With GFN1-xTB (tight binding), we obtain for AlGa2As3 (space group Cc) a unit cell volume (24 atoms) of 556.4 Å³. Calculations on NiEu2LiN2 (space group Pmmm) with r2SCAN yield a unit cell volume (Z = 1) of 96.36 Å³. With vdW-DF-C09, we obtain for MgZnO2 (space group P3m1) a unit cell volume of 144.3 Å³ and a number of formula units Z of 3. Calculations on MnFe2 (space group P-3m1) with PBE yield a unit cell volume of 33.83 Å³ and a number of formula units Z of 1. With PBEsol, we obtain for Si2CGe (space group R3m) a unit cell volume (hexagonal axes) of 177.1 Å³, a number of atoms in the cell of 12 and a volume per atom of 14.76 Å³. Calculations on Ca2Ge2TeSe3 (space group Pm) with PET-MAD-S 1.6 (machine-learned potential) yield a conventional cell volume of 210.8 Å³, a number of formula units Z of 1 and a volume per atom of 26.35 Å³. Calculations on FeGaAl (space group I4mm) with r2SCAN yield a cell volume V of 77.58 Å³ and a number of atoms in the cell of 6. Calculations on lead selenide (PbSe) (space group Cmcm) with rev-vdW-DF2 yield a unit cell volume (8 atoms) of 229.6 Å³. With PBEsol, we obtain for Au2In3Sb3P2 (space group C2/m) a cell volume of 454.0 Å³ and a number of formula units Z of 2. With HSE06, we obtain for NaY2AgSe4 (space group P2/m) a conventional cell volume of 199.3 Å³ and a number of formula units Z of 1. Calculations on HgPbSeTe (space group P3m1) with MACE-MPA-0 (machine-learned potential) yield a volume of the unit cell of 155.5 Å³ and a number of atoms in the cell of 4. With PBE, we obtain for NbWO4 (space group Cmmm) a unit-cell volume (12 atoms) of 139.4 Å³. With HSE06, we obtain for lithium yttrium tungstate (LiYW2O8) (space group C2/c) a unit cell volume (48 atoms) of 763.7 Å³. With r2SCAN, we obtain for MnTaO4 (space group I41md) a volume of the conventional unit cell of 267.4 Å³, a number of formula units Z of 4 and a volume per atom of 11.14 Å³. With PET-MAD-S 1.6 (machine-learned potential), we obtain for HfCs2ClBr5 (space group I4mm) a cell volume V (Z = 2) of 639.5 Å³ and a volume per atom of 35.53 Å³. With PBE0, we obtain for ZnHg3CdTe5 (space group R3m) a cell volume V (hexagonal axes) of 1018 Å³ and a number of formula units Z of 3. With r2SCAN, we obtain for ZnYLiP2 (space group P3m1) a unit cell volume of 92.40 Å³, a number of formula units Z of 1 and a volume per atom of 18.48 Å³. Calculations on Al10Co4TiTa (space group C2/m) with PBEsol yield a cell volume of 441.5 Å³ and a number of formula units Z of 2. Calculations on 2H-CuYO2 (space group P6_3/mmc) with AM05 yield a unit cell volume of 122.2 Å³ and a number of formula units Z of 2. Calculations on LiNa3S4 (space group P3m1) with PBEsol+D3(BJ) yield a volume of the unit cell of 308.7 Å³, a number of atoms in the cell of 16 and a volume per atom of 19.29 Å³. Calculations on CsK3H4 (space group Pm-3m) with PET-OMAD-S (machine-learned potential) yield a conventional cell volume (8 atoms) of 198.0 Å³. Calculations on Mo2Nb3C (space group C2/m) with r2SCAN yield a cell volume of 186.0 Å³ and a number of formula units Z of 2. Calculations on sulvanite VCu3S4 (space group P-43m) with r2SCAN+D3 yield a volume of the conventional unit cell (8 atoms) of 151.0 Å³ and a volume per atom of 18.87 Å³. With MACE-MPA-0 (machine-learned potential), we obtain for Be2CuAs2 (space group P-3m1) a unit-cell volume of 74.50 Å³, a number of formula units Z of 1 and a volume per atom of 14.90 Å³.